First-principles data

formula	symmetry	system	method	remark	result
InAlSe2	C2/c	electrons	r2SCAN with spin–orbit coupling	The undoped crystal's own electrons and holes change the coefficient by 10 μV/K or more up to 10¹⁸ per cm³ at 600 K and up to 10¹⁹ at 900 K, and the second set's often at heavier doping and lower temperature too. Those values hang on the gap, and on giving electrons and holes the same relaxation time. r2SCAN usually makes a gap too narrow. HSE06 gives these bands a gap of 0.56 eV	thermoelectric power at 900 K and a carrier density of 1e+18 cm⁻³ -111 μV/K; thermoelectric power at 900 K and a carrier density of 1e+19 cm⁻³ -234 μV/K; thermoelectric power at 900 K and a carrier density of 1e+20 cm⁻³ -135 μV/K
InAl7N5AsP2	Pm	+2% uniaxial strain along [010], other dimensions held	r2SCAN	-	calculated minimum direct energy gap 0.170 eV
NpCuPb2S5	Cmc21, #36	-	r2SCAN shifted to the HSE06 gap	-	index of refraction for a-polarized light (589 nm) 2.85; refractive index for 589 nm light polarised parallel to the b-axis 3.11; index of refraction for c-polarized light (589 nm) 3.03
KTl2NbO4	Pmn21	-	r2SCAN+rVV10	-	number of electrons in occupied 4d states per Nb atom 2.7; niobium 4d band centre (filled states only, valence band top at zero) -3.52 eV; number of electrons in occupied 2p states per O atom 4.9; oxygen 2p band centre (filled states only, valence band top at zero) -2.48 eV
Zn4Au2Y	P42/mnm, #136	-	r2SCAN	-	Drude plasma energy ħΩ_p 4.62 eV; Fermi velocity vF (rms) 6.59 ×10⁵ m/s; figure of merit ρ0λ 17.3 ×10⁻¹⁶ Ω m²; ħω_p,min 4.32 eV; maximum plasma energy ħω_p 5.15 eV; resistivity × MFP along the best axis 15.0 ×10⁻¹⁶ Ω m²
In2C3N6	R-3c, #167	indium monovacancy	r2SCAN with HSE06 band edges	-	zero-phonon line (ZPL) for electron capture at q = -2 1.05 eV; Franck–Condon shift for electron capture at charge -2 0.90 eV; avg. phonon energy (e⁻ capture at q = -2) 64 meV; lower bound on the HR factor for electron capture at charge -2 14.0; classical electron capture barrier ΔEb (initial charge -2) 0.01 eV
W2Co3Rh3	Pm	-	r2SCAN	-	max. atomic-sphere spin moment ms 1.56 μ_B
Ga8RhSc2	P4/mmm, #123	-	r2SCAN	-	mean atomic volume 17 Å^3/atom
Ba6Sb2AsTe	P21/c, #14	-	r2SCAN+rVV10	-	DOS at the Fermi level (SOC included) 0.28 per eV per atom
Ta5Nb4Sn2	P-1	-	r2SCAN	-	mean atomic volume 19 Å^3/atom
CdMgGe2As4	I-4, #82	-	HSE06 with spin–orbit coupling	-	ratio of electrical conductivity to relaxation time at 600 K without doping 5.6e-05 ×10¹⁸ per Ω m s; ratio of electrical conductivity to relaxation time at 900 K without doping 0.0040 ×10¹⁸ per Ω m s
Zn6AgPt5	Cmmm, #65	-	r2SCAN	-	shear modulus G 65.9 GPa; E 176 GPa; ν 0.34; mass density 14.2 g/cm3; B 179 GPa; elastic anisotropy index Aᵁ 0.50
NpO5I	Pna21, #33	-	r2SCAN	-	opposite-spin valence band edge below the VBM 1.48 eV; E_CBM(opposite spin) − E_CBM 0.26 eV
RbBaSb	P63/mmc	-	MACE-MPA-0 (machine-learned potential)	-	mean atomic volume 41 Å^3/atom
Ga3K3As4	Pnna, #52	-	HSE06	-	calculated smallest valence-to-conduction band separation at the same k-point 1.78 eV; calculated band-gap energy (incl. SOC) 1.70 eV
ZnRh2Sr2	Immm, #71	-	r2SCAN	-	imaginary dielectric function ε2 (interband only) at 0.5 eV 44; imaginary dielectric function ε2 (interband only) at 0.75 eV 23; imaginary dielectric function ε2 (interband only) at 1 eV 17; imaginary dielectric function ε2 (interband only) at 1.25 eV 22; imaginary dielectric function ε2 (interband only) at 1.5 eV 15; imaginary dielectric function ε2 (interband only) at 2 eV 13
RbCsI2O6	Pm	-	PBE0	-	calculated minimum direct energy gap 5.067 eV
Al2MnGe	Cmcm, #63	(001) surface plane, 3.9 Å slab	HSE06	-	calculated band gap Eg 0.0 eV
AgSbOS	P21, #4	-	r2SCAN shifted to the HSE06 gap	-	index of refraction for c-polarized light (589 nm) 2.66; RI (589 nm, ⊥ bc plane) 2.79; refractive index for 589 nm light polarised parallel to the b-axis 2.92
BiBa3N	P63/mmc, #194	(10-10) surface plane, top layer Bi, then Ba	r2SCAN+rVV10	-	E_surf 0.6 J m⁻²
BiPd6Ba2As	R-3m, #166	-	r2SCAN	metallic, and in good metals electrons carry most of the heat	Pugh's ratio B/G 4.04; speed of longitudinal sound waves 3.51 km/s; transverse speed of sound 1.52 km/s; mean sound velocity vm 1.71 km/s; ΘD 178 K; theoretical minimum κL 0.44 W m-1 K-1
Cu2BaGeS4	P3121, #152	germanium-on-copper antisite defect, at the allowed chemical potentials that minimize its formation energy	r2SCAN with HSE06 band edges	-	formation energy E_f of the defect with charge +1 for a Fermi level at the top of the valence band 0.39 eV; formation energy E_f of the defect with charge 0 for a Fermi level at the top of the valence band 1.91 eV; formation energy E_f of the defect with charge -1 for a Fermi level at the top of the valence band 4.08 eV
ZnMnO2	I-42d	-	r2SCAN	-	formation energy from the elements -1.8 eV per atom
C14 Mn2Ta	-	-	r2SCAN	-	bulk elastic modulus 119 GPa
NaTaO3/LaAlO3 on NaTaO3(001)	-	-	a dielectric-dependent hybrid with spin–orbit coupling	-	valence band offset of NaTaO3 with respect to LaAlO3 -0.406 eV; calculated Eg(NaTaO3) 4.481 eV; calculated Eg(LaAlO3) 5.395 eV
monoclinic AgSbS2	C2/c, #15	-	r2SCAN	-	average phonon frequency of the Ag atoms 70 cm^-1; average phonon frequency of the Sb atoms 112 cm^-1; average phonon frequency of the S atoms 226 cm^-1
Ru5MoSi4	P4/mmm, #123	-	r2SCAN+rVV10	doubtful: it includes the strain energy of another functional's geometry	formation energy from the elements -0.6 eV per atom
Pd4TiY3Sb4	P-43m, #215	-	r2SCAN	-	mass density 7.45 g/cm3; E_compound − E_competing phases 45 meV atom⁻¹; cohesive energy 4.68 eV per atom; electronic density of states at the Fermi level N(EF) 0.33 per eV per atom
IrRh2	Immm, #71	-	r2SCAN	-	real part ε1 of the complex permittivity for 633 nm light -36; absorptive part ε2 of the complex permittivity for 633 nm light 39
V5Fe	Cmmm	-	r2SCAN	-	real part ε1 of the complex permittivity for 633 nm light -6.7; absorptive part ε2 of the complex permittivity for 633 nm light 35
rhombohedral Ga2O3 (0001)/cubic BN (111)B	-	-	r2SCAN+rVV10	-	interfacial work of separation 2.84 J m⁻²; closest atomic contact across the interface 1.38 angstrom; interface dipole Δ -2.69 eV
MgHf2In	C2/m	-	PBEsol	-	mean atomic volume 21 Å^3/atom